We ran r²SCAN on Y3Mg3CuGaAl (P-6) and found that its imaginary part of the interband dielectric function at 3 eV is 8.5 and its imaginary part of the interband dielectric function at 5 eV is 6.8.
We ran r²SCAN on NbCuGeSi (P4/nmm) and found that its imaginary part of the interband dielectric function at 0.5 eV is 36, its imaginary part of the interband dielectric function at 0.75 eV is 28, its imaginary part of the interband dielectric function at 1 eV is 24, its imaginary part of the interband dielectric function at 1.25 eV is 19, its imaginary part of the interband dielectric function at 1.5 eV is 19 and its imaginary part of the interband dielectric function at 2 eV is 29.
We ran r²SCAN on Y3Ru2Ge (P4/mmm, no. 123) and found that its imaginary part of the interband dielectric function at 0.5 eV is 14, its imaginary part of the interband dielectric function at 0.75 eV is 26, its imaginary part of the interband dielectric function at 1 eV is 49, its imaginary part of the interband dielectric function at 1.25 eV is 39, its imaginary part of the interband dielectric function at 1.5 eV is 24 and its imaginary part of the interband dielectric function at 2 eV is 16.
When La2IrGa3 (Cm, no. 8) is calculated with r²SCAN, the imaginary part of the interband dielectric function at 3 eV is 13 and the imaginary part of the interband dielectric function at 5 eV is 8.7.
We ran r²SCAN on BaRh (Cmcm) and found that its imaginary part of the interband dielectric function at 3 eV is 12 and its imaginary part of the interband dielectric function at 5 eV is 4.0.
We ran r²SCAN on YScZn17 (R3m) and found that its imaginary part of the interband dielectric function at 0.5 eV is 100, its imaginary part of the interband dielectric function at 0.75 eV is 70, its imaginary part of the interband dielectric function at 1 eV is 40, its imaginary part of the interband dielectric function at 1.25 eV is 28, its imaginary part of the interband dielectric function at 1.5 eV is 28 and its imaginary part of the interband dielectric function at 2 eV is 27.
When Mg3Pt2Sn2 (P63/mmc, no. 194) is calculated with r²SCAN, the imaginary part of the interband dielectric function at 3 eV is 9.3 and the imaginary part of the interband dielectric function at 5 eV is 6.5.
We ran r²SCAN on Ag8Zn (I4/mmm, no. 139) and found that its imaginary part of the interband dielectric function at 3 eV is 0.84 and its imaginary part of the interband dielectric function at 5 eV is 4.0.